1. MnFeB (space group C2/m): r²SCAN mass density 7.14 g/cc, signed distance to the hull of all other phases (positive above) 88 meV per atom, cohesive energy per atom 4.92 eV per atom, density of states at the Fermi level 0.39 per eV per atom
2. Ag1 K4 O12 Pu3 (space group C2/m, #12): r2SCAN+U E_hull 14 meV per atom, mass density 6.33 g/cc
3. Mg2 Se1 Te1 (space group P3m1, #156), under 1.5 GPa: PBEsol lowest zone-centre optic mode frequency (negative when imaginary) 42.14 cm-1, directionally averaged lattice thermal conductivity κL at 300 K 5.931 W m-1 K-1, phonon thermal conductivity κph in the plane normal to c at 300 K 6.183 W m-1 K-1, c-axis lattice thermal conductivity at 300 K 5.425 W m-1 K-1, orientation-averaged phonon thermal conductivity at 300 K for isotopically pure material 6.124 W m-1 K-1
4. BaScSi (space group P4/nmm), wavelength: 633, thickness: 10: r2SCAN+rVV10 minimum principal-axis plasma energy ħω_p,min 2.04 eV, intermediate-to-maximum principal plasma frequency ratio 1, optical reflectivity at a wavelength of 633 nm 43 %, Q_LSP (−ε′/ε″) at 633 nm 0.00, perceptual lightness L* 72, a* value -1
5. Ag3 Ba2 Ca1 Sn4 (space group P4̄m2, #115): r²SCAN 11 component of the elastic stiffness tensor in Voigt notation 56.5 GPa, 12 component of the elastic stiffness tensor in Voigt notation 38.0 GPa, 13 component of the elastic stiffness tensor in Voigt notation 41.3 GPa, 33 component of the elastic stiffness tensor in Voigt notation 61.9 GPa, 44 component of the elastic stiffness tensor in Voigt notation 20.8 GPa, 66 component of the elastic stiffness tensor in Voigt notation 22.2 GPa
6. berthierite (FeSb₂S₄) (space group Pnma, #62): PBEsol computed Eg 0.1 eV
7. Au1 Ba1 Bi1 Te3 (space group P2₁/m, #11): r2SCAN+rVV10 closest Au–Au contact distance 2.87 Å, nearest-neighbour Au–Te distance 2.89 Å, nearest-neighbour Bi–Te distance 3.10 Å, nearest-neighbour Ba–Te distance 3.48 Å
8. Ni2Pd (space group I4/mmm): r²SCAN bulk modulus K 201 GPa
9. In4 Mg1 Rh1 (space group I4/mcm, #140): r²SCAN Rh 4d contribution to N(EF) in states per eV per Rh atom 0.40, In 5s contribution to N(EF) in states per eV per In atom 0.095, In 5p contribution to N(EF) in states per eV per In atom 0.39
10. Ba1 Cu1 S3 Y1 (space group Cmcm, #63): optPBE-vdW computed smallest direct gap 1.484 eV
11. Be4 Bi3 Cs1 (space group P4/mmm, #123): r2SCAN+D4 cell volume per atom 25 A^3/atom
12. N4 Si2 Ti1 (space group Pbca, #61): r²SCAN computed Eg 1.9 eV
13. Sc3Ta2WC6 (space group C2/m): r²SCAN cell volume per atom 11 A^3/atom
14. Mg2HgCdS4 (space group I-42m), electrons: r2SCAN + SOC Seebeck coefficient (1e+18 cm⁻³ doping, 300 K) -300 μV K⁻¹, Seebeck coefficient (1e+19 cm⁻³ doping, 300 K) -126 μV K⁻¹, Seebeck coefficient (1e+20 cm⁻³ doping, 300 K) -34 μV K⁻¹
15. F1 Ge1 La1 (space group Cmcm, #63): HSE06 computed Eg 0.0 eV
16. Cd1 In1 Ir2 (space group P4/mmm, #123): HSE06 lowest zone-centre optic mode frequency (negative when imaginary) 108.7 cm-1